Computed values

Within r2SCAN+rVV10, TlCaPuBr6 in P-31c, No. 163 is found to have a magnetic moment per formula unit of 5.00 μB.
Within r2SCAN, Ca2Sc2O5 in Pbam, No. 55 is found to have a magnetic moment per formula unit of 0.00 μB.
Zr2TiTe in I-4, No. 82 was studied in r2SCAN, where its magnetic moment per formula unit equals 0.00 μB.
Within WC, PdCo3 in Pm-3m, No. 221 is found to have a magnetic moment per formula unit of 5.5 μB.
SmIn2O4Cl in P4/mmm was studied in PBEsol (remark: another spin order may be lower), where its magnetic moment per formula unit equals 4.73 μB.
Within r2SCAN+rVV10, ThSeS in P21/c is found to have a magnetic moment per formula unit of 0.00 μB.
Lu2RuC2 in Pnma, No. 62 was studied in PBE, where its magnetic moment per formula unit equals 0.00 μB.
LuCuCr3O8 in P3m1 was studied in r2SCAN (remark: another spin order may be lower), where its magnetic moment per formula unit equals 6.01 μB.
Within r2SCAN, Ruddlesden-Popper Sr2ZrO4 is found to have a magnetic moment per formula unit of 0.00 μB.
Ni6BC in Pmn2_1, No. 31 was studied in r2SCAN, where its magnetic moment per formula unit equals 0.00 μB.
Within LDA, HfZr2N in Cmc21 is found to have a magnetic moment per formula unit of 0.00 μB.
Within r2SCAN, MgNpRuO6 in P-31c, No. 163 (remark: the magnetic order is undecided) is found to have a magnetic moment per formula unit of 0.00 μB.
Within r2SCAN, Cu2CdGeTeS3 in Cm, No. 8 is found to have a magnetic moment per formula unit of 0.00 μB.
Within PBE, ZrSiH in Cmcm, No. 63 is found to have a magnetic moment per formula unit of 0.00 μB.
Ni5Pt3Pd6Al2 in C2, No. 5 was studied in HSE06 (remark: doubtful; another spin order may be lower), where its magnetic moment per formula unit equals 5.41 μB.
V2Rh3Pt4 in C2/m, No. 12 was studied in r2SCAN, where its magnetic moment per formula unit equals 0.85 μB.
Within r2SCAN, Mn2BeGa in Fm-3m, No. 225 is found to have a magnetic moment per formula unit of 6.77 μB.
Within r2SCAN, Ti5Nb2Pt in I4/mmm, No. 139 is found to have a magnetic moment per formula unit of 0.00 μB.
Li5CuAs2 in P-6m2 was studied in r2SCAN+rVV10, where its magnetic moment per formula unit equals 0.00 μB.
monoclinic CuNb2O6 was studied in r2SCAN, where its magnetic moment per formula unit equals 0.00 μB.
Within r2SCAN+rVV10, FeZn in P4/mmm is found to have a magnetic moment per formula unit of 2.5 μB.
Within r2SCAN, Nb4Ru in R-3m is found to have a magnetic moment per formula unit of 0.00 μB.
Within HISS, MnNiF6 in R-3, No. 148 is found to have a magnetic moment per formula unit of 5.00 μB.
AgHg2InTe4 in I-42m was studied in r2SCAN+rVV10, where its magnetic moment per formula unit equals 0.00 μB.
Within r2SCAN+rVV10, Ca4Y2Th2Te11 in P-3m1 is found to have a magnetic moment per formula unit of 0.00 μB.
Within r2SCAN, Hf24MnGe15 in Imm2, No. 44 is found to have a magnetic moment per formula unit of 2.82 μB.
Within r2SCAN, Mn2FeIn in F-43m, No. 216 (remark: not the ground state) is found to have a magnetic moment per formula unit of 10.31 μB.
VSe4 in C2/c, No. 15 was studied in r2SCAN+rVV10, where its magnetic moment per formula unit equals 0.00 μB.
Ca4MnV3O13 in R3m was studied in r2SCAN (remark: another spin order may be lower), where its magnetic moment per formula unit equals 4.0 μB.
Within SOGGA, ZnOsF6 in P3, No. 143 (remark: another spin order may be lower) is found to have a magnetic moment per formula unit of 2.0 μB.
Within r2SCAN+U, Cu2Cd(SeO3)2Cl2 in C2/c, No. 15 is found to have a magnetic moment per formula unit of 0.00 μB.
Within r2SCAN, Nb6CrGa3N2 in R32, No. 155 is found to have a magnetic moment per formula unit of 0.00 μB.